Simulation summary

r2SCAN meta-GGA gives CoRhY6 [Pmn21, orthorhombic] a V/N of 26.8 Å³/atom.
MGGAC predicts that CCrFe2Sn [P4/mmm, tetragonal] ((001)-plane biaxial strain: +2%, cell clamped out of plane) has a net magnetization of 1.22 Bohr magnetons per atom.